| formula | space group | functional | result |
|---|---|---|---|
| rhombohedral Co4Pd | R-3m | MEAM (force field) | volume of the conventional unit cell (hexagonal axes) 179.2 Å³; number of formula units Z 3 |
| cubic Mo3Ru | Pm-3n | r2SCAN | cell volume (8 atoms) 121.8 Å³ |
| triclinic C18H14Cl2OTi | P-1 | r2SCAN+rVV10 | unit cell volume (72 atoms) 774.0 Å³; volume per atom 10.75 Å³ |
| orthorhombic CdHgZn2S4 | Amm2 | PET-OMat-S (machine-learned potential) | cell volume V 370.9 Å³; number of atoms in the cell 16 |
| orthorhombic Y2Fe3Ir2B4 | Fmmm | r2SCAN | volume of the unit cell 543.8 Å³; number of formula units Z 4; volume per atom 12.36 Å³ |
| orthorhombic LuBiO3 | Pnma | r2SCAN+rVV10 | cell volume 269.4 Å³; number of atoms in the cell 20 |
| Mo2Co3Rh3 | Pm | MACE-MPA-0 (machine-learned potential) | unit cell volume 105.1 Å³; number of atoms in the cell 8 |
| WC-type MoP | - | PBE+rVV10L | cell volume V 28.83 Å³; number of atoms in the cell 2 |
| tetragonal SrZnAsF | P4/nmm | PET-OMAD-S (machine-learned potential) | unit cell volume (Z = 2) 149.2 Å³ |
| Ba2IrPtSe6 | Fm-3m | r2SCAN | unit cell volume 1029 Å³; number of formula units Z 4 |
| orthorhombic V5Ge | Cmmm | MACE-MPA-0 (machine-learned potential) | volume of the conventional unit cell (Z = 2) 160.0 Å³ |
| tetragonal Sc2AuTl | P4/mmm | SevenNet-l3i5 (machine-learned potential) | unit cell volume (4 atoms) 87.98 Å³; volume per atom 22.00 Å³ |